In3 Ru2 Sc3 (#189) was studied in r²SCAN, where its 400–700 nm absorption cross section per volume of a sphere in water in the small-particle limit equals 17 μm²/μm³ and its 700–1350 nm absorption cross section per volume of a sphere in water in the small-particle limit equals 4.8 μm²/μm³. Within r²SCAN, Ba3Pd3In (Cmcm) is found to have a 400–700 nm absorption cross section per volume of a sphere in water in the small-particle limit of 25 μm²/μm³ and a 700–1350 nm absorption cross section per volume of a sphere in water in the small-particle limit of 8.0 μm²/μm³. Within r²SCAN, La2 Ni4 Rh1 Si3 (#115) is found to have a 400–700 nm absorption cross section per volume of a sphere in water in the small-particle limit of 19 μm²/μm³ and a 700–1350 nm absorption cross section per volume of a sphere in water in the small-particle limit of 6.0 μm²/μm³. Within r²SCAN, Ba3Pd7Ga2 (R-3m) is found to have a 400–700 nm absorption cross section per volume of a sphere in water in the small-particle limit of 17 μm²/μm³ and a 700–1350 nm absorption cross section per volume of a sphere in water in the small-particle limit of 6.9 μm²/μm³. Within r²SCAN, Al1 Sc2 (#139) is found to have a 400–700 nm absorption cross section per volume of a sphere in water in the small-particle limit of 20 μm²/μm³ and a 700–1350 nm absorption cross section per volume of a sphere in water in the small-particle limit of 5.8 μm²/μm³. Within r²SCAN, PdCuGe (C2/m) is found to have a 400–700 nm absorption cross section per volume of a sphere in water in the small-particle limit of 17 μm²/μm³ and a 700–1350 nm absorption cross section per volume of a sphere in water in the small-particle limit of 4.3 μm²/μm³. Within r²SCAN, Ga1 Mg1 Ru1 (#47) is found to have a 400–700 nm absorption cross section per volume of a sphere in water in the small-particle limit of 29 μm²/μm³ and a 700–1350 nm absorption cross section per volume of a sphere in water in the small-particle limit of 8.4 μm²/μm³. Within r²SCAN, Ba2 Pd1 Sr2 (#123) is found to have a 400–700 nm absorption cross section per volume of a sphere in water in the small-particle limit of 44 μm²/μm³ and a 700–1350 nm absorption cross section per volume of a sphere in water in the small-particle limit of 8.5 μm²/μm³. Ni10 Si2 Tm1 (#129) was studied in r²SCAN, where its 400–700 nm absorption cross section per volume of a sphere in water in the small-particle limit equals 15 μm²/μm³ and its 700–1350 nm absorption cross section per volume of a sphere in water in the small-particle limit equals 4.5 μm²/μm³. Within r²SCAN, Er1 Pd1 Sn1 (#189) is found to have a 400–700 nm absorption cross section per volume of a sphere in water in the small-particle limit of 15 μm²/μm³ and a 700–1350 nm absorption cross section per volume of a sphere in water in the small-particle limit of 3.0 μm²/μm³. Co1 Cu1 P1 (#129) was studied in r²SCAN, where its 400–700 nm absorption cross section per volume of a sphere in water in the small-particle limit equals 19 μm²/μm³ and its 700–1350 nm absorption cross section per volume of a sphere in water in the small-particle limit equals 5.8 μm²/μm³. Within r²SCAN, Bi1 Pd6 (#166) is found to have a 400–700 nm absorption cross section per volume of a sphere in water in the small-particle limit of 19 μm²/μm³ and a 700–1350 nm absorption cross section per volume of a sphere in water in the small-particle limit of 4.4 μm²/μm³. Within r²SCAN, Al5 As1 Ru6 (#71) is found to have a 400–700 nm absorption cross section per volume of a sphere in water in the small-particle limit of 14 μm²/μm³ and a 700–1350 nm absorption cross section per volume of a sphere in water in the small-particle limit of 13 μm²/μm³. Within r²SCAN, Mo1 Pd4 Pt4 (#139) is found to have a 400–700 nm absorption cross section per volume of a sphere in water in the small-particle limit of 8.7 μm²/μm³ and a 700–1350 nm absorption cross section per volume of a sphere in water in the small-particle limit of 2.1 μm²/μm³. Au1 Ca1 Sb1 (#160) was studied in r2SCAN+rVV10, where its 400–700 nm absorption cross section per volume of a sphere in water in the small-particle limit equals 12 μm²/μm³ and its 700–1350 nm absorption cross section per volume of a sphere in water in the small-particle limit equals 3.2 μm²/μm³. Within r²SCAN, AuSn5 (Cmmm) is found to have a 400–700 nm absorption cross section per volume of a sphere in water in the small-particle limit of 5.5 μm²/μm³ and a 700–1350 nm absorption cross section per volume of a sphere in water in the small-particle limit of 1.4 μm²/μm³.